Calculated properties

With DFT-r2SCAN, we obtain for CaMg6ZnO8 [P4/mmm] (at 600 K) a heat-carrier mean free path (median) of 33 nm, a median velocity of the phonons responsible for heat conduction of 5.2 km s⁻¹ and a median lifetime of heat-carrying phonons of 7.2 ps. Calculations on monoclinic La13Gd3O24 [C2, no. 5] (at 300 K) with DFT-r2SCAN yield a heat-carrier mean free path (median) of 93 nm, a median velocity of the phonons responsible for heat conduction of 2.6 km s⁻¹ and a median lifetime of heat-carrying phonons of 25 ps. With DFT-r2SCAN, we obtain for ZnBe2Te3 [Cc] (at 600 K) a heat-carrier mean free path (median) of 86 nm, a median velocity of the phonons responsible for heat conduction of 2.2 km s⁻¹ and a median lifetime of heat-carrying phonons of 32 ps. Calculations on triclinic P2TeO7 [P-1, no. 2] (at 300 K) with r²SCAN+rVV10 yield a heat-carrier mean free path (median) of 8.8 nm, a median velocity of the phonons responsible for heat conduction of 2.4 km s⁻¹ and a median lifetime of heat-carrying phonons of 3.6 ps. With r²SCAN+U, we obtain for monoclinic Fe2O(PO4) [C2/c, no. 15] (at 600 K) a heat-carrier mean free path (median) of 3.7 nm, a median velocity of the phonons responsible for heat conduction of 3.2 km s⁻¹ and a median lifetime of heat-carrying phonons of 1.2 ps. Calculations on zinc-blende InAs [F-43m, no. 216] (at 600 K) with r²SCAN+rVV10 yield a heat-carrier mean free path (median) of 170 nm, a median velocity of the phonons responsible for heat conduction of 2.2 km s⁻¹ and a median lifetime of heat-carrying phonons of 69 ps. With DFT-r2SCAN, we obtain for orthorhombic La2ZnO4 [Pnma, no. 62] (at 300 K) a heat-carrier mean free path (median) of 53 nm, a median velocity of the phonons responsible for heat conduction of 2.3 km s⁻¹ and a median lifetime of heat-carrying phonons of 20 ps. With DFT-r2SCAN, we obtain for raspite (PbWO4) [P2_1/c, no. 14] (at 300 K) a heat-carrier mean free path (median) of 8.8 nm, a median velocity of the phonons responsible for heat conduction of 1.5 km s⁻¹ and a median lifetime of heat-carrying phonons of 6.7 ps. Calculations on HfNiGe [F-43m] (at 300 K) with DFT-r2SCAN yield a heat-carrier mean free path (median) of 120 nm, a median velocity of the phonons responsible for heat conduction of 2.8 km s⁻¹ and a median lifetime of heat-carrying phonons of 37 ps. With r²SCAN+U, we obtain for monoclinic YMnTeO6 [C2/c, no. 15] (at 600 K) a heat-carrier mean free path (median) of 15 nm, a median velocity of the phonons responsible for heat conduction of 3.2 km s⁻¹ and a median lifetime of heat-carrying phonons of 4.3 ps. With r²SCAN+rVV10, we obtain for monoclinic SnTeSe4 [C2/m, no. 12] (at 300 K) a heat-carrier mean free path (median) of 38 nm, a median velocity of the phonons responsible for heat conduction of 1.9 km s⁻¹ and a median lifetime of heat-carrying phonons of 18 ps. With DFT-r2SCAN, we obtain for Cu3N [Pm-3m] (at 300 K) a heat-carrier mean free path (median) of 8.4 nm, a median velocity of the phonons responsible for heat conduction of 3.3 km s⁻¹ and a median lifetime of heat-carrying phonons of 4.0 ps. With DFT-r2SCAN, we obtain for high-pressure clinoenstatite (MgSiO3) [C2/c] (at 600 K) a heat-carrier mean free path (median) of 13 nm, a median velocity of the phonons responsible for heat conduction of 4.7 km s⁻¹ and a median lifetime of heat-carrying phonons of 2.5 ps. Calculations on orthorhombic LiTbO2 [Pnma, no. 62] (at 300 K) with DFT-r2SCAN yield a heat-carrier mean free path (median) of 44 nm, a median velocity of the phonons responsible for heat conduction of 2.9 km s⁻¹ and a median lifetime of heat-carrying phonons of 14 ps. Calculations on Sc2CF2 [R-3m] (at 600 K) with r²SCAN+rVV10 yield a heat-carrier mean free path (median) of 16 nm, a median velocity of the phonons responsible for heat conduction of 4.5 km s⁻¹ and a median lifetime of heat-carrying phonons of 3.2 ps. Calculations on CdAlSbSe [R3m] (at 300 K) with r²SCAN+rVV10 yield a heat-carrier mean free path (median) of 73 nm, a median velocity of the phonons responsible for heat conduction of 1.9 km s⁻¹ and a median lifetime of heat-carrying phonons of 35 ps. Calculations on rhombohedral Ba2SrTeO6 [R-3, no. 148] (at 300 K) with DFT-r2SCAN yield a heat-carrier mean free path (median) of 1.4 nm, a median velocity of the phonons responsible for heat conduction of 1.8 km s⁻¹ and a median lifetime of heat-carrying phonons of 0.89 ps. Calculations on epsilon-FeO(OH) (at 300 K) with r²SCAN+U yield a heat-carrier mean free path (median) of 32 nm, a median velocity of the phonons responsible for heat conduction of 4.0 km s⁻¹ and a median lifetime of heat-carrying phonons of 6.8 ps. Calculations on Tl2GeO3 [Cmc21] (at 300 K) with r²SCAN+rVV10 yield a heat-carrier mean free path (median) of 16 nm, a median velocity of the phonons responsible for heat conduction of 1.4 km s⁻¹ and a median lifetime of heat-carrying phonons of 12 ps. With DFT-r2SCAN, we obtain for monoclinic ZnBe2Se3 [Cc, no. 9] (at 600 K) a heat-carrier mean free path (median) of 82 nm, a median velocity of the phonons responsible for heat conduction of 2.7 km s⁻¹ and a median lifetime of heat-carrying phonons of 29 ps. With r²SCAN+U, we obtain for orthorhombic SrCaCoF7 [Pnma, no. 62] (at 300 K) a heat-carrier mean free path (median) of 1.7 nm, a median velocity of the phonons responsible for heat conduction of 1.8 km s⁻¹ and a median lifetime of heat-carrying phonons of 0.88 ps. With DFT-r2SCAN, we obtain for A15 V3Rh (at 300 K) a heat-carrier mean free path (median) of 62 nm, a median velocity of the phonons responsible for heat conduction of 2.5 km s⁻¹ and a median lifetime of heat-carrying phonons of 29 ps. Calculations on rhombohedral Sc2SiS [R-3m, no. 166] (at 600 K) with DFT-r2SCAN yield a heat-carrier mean free path (median) of 10 nm, a median velocity of the phonons responsible for heat conduction of 3.2 km s⁻¹ and a median lifetime of heat-carrying phonons of 3.0 ps. With DFT-r2SCAN, we obtain for trigonal BiScIrO6 [P-31c, no. 163] (at 600 K) a heat-carrier mean free path (median) of 4.1 nm, a median velocity of the phonons responsible for heat conduction of 2.0 km s⁻¹ and a median lifetime of heat-carrying phonons of 2.2 ps. Calculations on CuAl2AsSe2 [I-4m2] (at 300 K) with DFT-r2SCAN yield a heat-carrier mean free path (median) of 91 nm, a median velocity of the phonons responsible for heat conduction of 2.5 km s⁻¹ and a median lifetime of heat-carrying phonons of 33 ps. With DFT-r2SCAN, we obtain for YMoN3 [Ama2] (at 300 K) a heat-carrier mean free path (median) of 33 nm, a median velocity of the phonons responsible for heat conduction of 3.5 km s⁻¹ and a median lifetime of heat-carrying phonons of 11 ps. With r²SCAN+rVV10, we obtain for FeTaTe3 [P21/m] (at 600 K) a heat-carrier mean free path (median) of 22 nm, a median velocity of the phonons responsible for heat conduction of 1.6 km s⁻¹ and a median lifetime of heat-carrying phonons of 13 ps. With DFT-r2SCAN, we obtain for triclinic Mn2WSe4 [P1, no. 1] (at 300 K) a heat-carrier mean free path (median) of 57 nm, a median velocity of the phonons responsible for heat conduction of 1.8 km s⁻¹ and a median lifetime of heat-carrying phonons of 27 ps. With r²SCAN+U, we obtain for rhombohedral Sr3CaMnO6 [R-3c, no. 167] (at 300 K) a heat-carrier mean free path (median) of 33 nm, a median velocity of the phonons responsible for heat conduction of 3.4 km s⁻¹ and a median lifetime of heat-carrying phonons of 7.6 ps. With r²SCAN+rVV10, we obtain for orthorhombic ordered GeSe0.5S0.5 [Pmc2_1, no. 26] (at 300 K) a heat-carrier mean free path (median) of 28 nm, a median velocity of the phonons responsible for heat conduction of 1.9 km s⁻¹ and a median lifetime of heat-carrying phonons of 14 ps. Calculations on cubic Ca3NF3 [Pm-3m, no. 221] (at 300 K) with DFT-r2SCAN yield a heat-carrier mean free path (median) of 29 nm, a median velocity of the phonons responsible for heat conduction of 3.7 km s⁻¹ and a median lifetime of heat-carrying phonons of 9.0 ps. With r²SCAN+rVV10, we obtain for monoclinic PtGeS3 [C2/m, no. 12] (at 300 K) a heat-carrier mean free path (median) of 90 nm, a median velocity of the phonons responsible for heat conduction of 2.8 km s⁻¹ and a median lifetime of heat-carrying phonons of 27 ps.